Calculated properties

TcFe14Co [Cmmm] | DFT-r2SCAN | volume of the unit cell (32 atoms) 378.2 Å³
indium mononitride [F-43m] | PET-OMat-S (machine-learned potential) | volume of the unit cell (8 atoms) 128.8 Å³
LiPtHg [F-43m] | r2SCAN+rVV10 | volume of the unit cell 237.5 Å³ | number of atoms in the cell 12
BaHfAs2 [R-3m] | DFT-r2SCAN | volume of the unit cell (hexagonal axes, 12 atoms) 319.4 Å³
YAlO3 [Pnma] | DFT-r2SCAN | volume of the unit cell (Z = 4) 203.3 Å³ | volume per atom 10.17 Å³
Lu3BiO6 [R-3] | DFT-r2SCAN | volume of the unit cell (hexagonal axes, Z = 6) 892.6 Å³
MgZn4O5 [R3m] | MACE-MPA-0+D3(BJ) (machine-learned potential) | volume of the unit cell (hexagonal axes) 363.3 Å³ | number of formula units Z 3
ordered Zr0.25Ti0.75O2 [P1] | GFN1-xTB (tight binding) (remark: doubtful: it relaxed to a cell whose proportions differ from the given one's by over 8%) | volume of the unit cell 135.9 Å³ | number of atoms in the cell 12
ThCo2Tl [Pmma] | DFT-r2SCAN | volume of the unit cell 158.9 Å³ | number of atoms in the cell 8
MnAs2 [Pnnm] | DFT-r2SCAN | volume of the unit cell (6 atoms) 111.0 Å³
BaSrCu2S2F2 [P4mm] | vdW-DF2 | volume of the unit cell 157.2 Å³ | number of atoms in the cell 8 | volume per atom 19.65 Å³
CuGa3Sb2Te2 [P-4m2] | rev-vdW-DF2 | volume of the unit cell 235.3 Å³ | number of atoms in the cell 8 | volume per atom 29.41 Å³